Simulation summary

With r2SCAN, we obtain for hexagonal YAgGa (#189) a reflectance (450 nm) of 50 %, a reflectance (550 nm) of 49 %, a reflectance (633 nm) of 49 % and a reflectance (650 nm) of 50 %. With r2SCAN, we obtain for tetragonal HfIr2 (#141) a reflectance (450 nm) of 53 %, a reflectance (550 nm) of 53 %, a reflectance (633 nm) of 53 % and a reflectance (650 nm) of 52 %. With r2SCAN, we obtain for monoclinic Cu2SeCl2 (#15) a reflectance (450 nm) of 19 %, a reflectance (550 nm) of 36 %, a reflectance (633 nm) of 36 % and a reflectance (650 nm) of 37 %. Calculations on tetragonal Sr2ScPt4Sn3 (#115) with r2SCAN yield a reflectance (450 nm) of 42 %, a reflectance (550 nm) of 49 %, a reflectance (633 nm) of 45 % and a reflectance (650 nm) of 48 %. Calculations on rhombohedral Sc2Co3Ir (#166) with r2SCAN yield a reflectance (450 nm) of 59 %, a reflectance (550 nm) of 58 %, a reflectance (633 nm) of 59 % and a reflectance (650 nm) of 59 %. With r2SCAN+rVV10, we obtain for orthorhombic Ba3RhZn (#59) a reflectance (450 nm) of 57 %, a reflectance (550 nm) of 54 %, a reflectance (633 nm) of 49 % and a reflectance (650 nm) of 49 %. Calculations on orthorhombic Ca5Cu2Sn5 (#71) with r2SCAN yield a reflectance (450 nm) of 52 %, a reflectance (550 nm) of 47 %, a reflectance (633 nm) of 44 % and a reflectance (650 nm) of 44 %. With r2SCAN, we obtain for orthorhombic HfRhGe2 (#55) a reflectance (450 nm) of 48 %, a reflectance (550 nm) of 48 %, a reflectance (633 nm) of 48 % and a reflectance (650 nm) of 47 %. Calculations on tetragonal Nb5Se4 (#87) with r2SCAN yield a reflectance (450 nm) of 48 %, a reflectance (550 nm) of 49 %, a reflectance (633 nm) of 53 % and a reflectance (650 nm) of 53 %. Calculations on tetragonal Ca2MgSn (#123) with r2SCAN yield a reflectance (450 nm) of 53 %, a reflectance (550 nm) of 54 %, a reflectance (633 nm) of 53 % and a reflectance (650 nm) of 52 %. With r2SCAN, we obtain for hexagonal YNi4Cu (#187) a reflectance (450 nm) of 57 %, a reflectance (550 nm) of 63 %, a reflectance (633 nm) of 64 % and a reflectance (650 nm) of 64 %. With r2SCAN, we obtain for Tm2Ni2Al (Immm) a reflectance (450 nm) of 51 %, a reflectance (550 nm) of 53 %, a reflectance (633 nm) of 57 % and a reflectance (650 nm) of 57 %. With r2SCAN, we obtain for tetragonal ordered BaMg0.5Zn1.5Ge2 (#115) a reflectance (450 nm) of 53 %, a reflectance (550 nm) of 46 %, a reflectance (633 nm) of 44 % and a reflectance (650 nm) of 43 %. With r2SCAN, we obtain for orthorhombic CaAu5In2 (#71) a reflectance (450 nm) of 69 %, a reflectance (550 nm) of 72 %, a reflectance (633 nm) of 75 % and a reflectance (650 nm) of 75 %. With r2SCAN, we obtain for monoclinic RuIrSi2 (#8) a reflectance (450 nm) of 48 %, a reflectance (550 nm) of 42 %, a reflectance (633 nm) of 42 % and a reflectance (650 nm) of 43 %. Calculations on orthorhombic Mg8Cu2Zn (#71) with r2SCAN yield a reflectance (450 nm) of 82 %, a reflectance (550 nm) of 80 %, a reflectance (633 nm) of 80 % and a reflectance (650 nm) of 79 %. With r2SCAN, we obtain for Mg8NiIn2 (Immm) a reflectance (450 nm) of 76 %, a reflectance (550 nm) of 74 %, a reflectance (633 nm) of 73 % and a reflectance (650 nm) of 72 %. With r2SCAN, we obtain for tetragonal ScRu4ZnGa2 (#123) a reflectance (450 nm) of 48 %, a reflectance (550 nm) of 39 %, a reflectance (633 nm) of 45 % and a reflectance (650 nm) of 47 %. Calculations on cubic ScMgAu2 (#225) with r2SCAN yield a reflectance (450 nm) of 40 %, a reflectance (550 nm) of 50 %, a reflectance (633 nm) of 66 % and a reflectance (650 nm) of 71 %. Calculations on tetragonal CaMgIn3 (#119) with r2SCAN yield a reflectance (450 nm) of 63 %, a reflectance (550 nm) of 59 %, a reflectance (633 nm) of 61 % and a reflectance (650 nm) of 60 %. With r2SCAN+rVV10, we obtain for trigonal BaAg3Sb2 (#164) a reflectance (450 nm) of 39 %, a reflectance (550 nm) of 38 %, a reflectance (633 nm) of 34 % and a reflectance (650 nm) of 32 %. Calculations on CoPd2Te6 (P-31m) with r2SCAN+rVV10 yield a reflectance (450 nm) of 62 %, a reflectance (550 nm) of 60 %, a reflectance (633 nm) of 64 % and a reflectance (650 nm) of 64 %. With r2SCAN, we obtain for cubic Laves phase NaPt2 a reflectance (450 nm) of 64 %, a reflectance (550 nm) of 75 %, a reflectance (633 nm) of 74 % and a reflectance (650 nm) of 73 %. Calculations on tetragonal Fe5Si (#123) with r2SCAN yield a reflectance (450 nm) of 52 %, a reflectance (550 nm) of 54 %, a reflectance (633 nm) of 58 % and a reflectance (650 nm) of 59 %.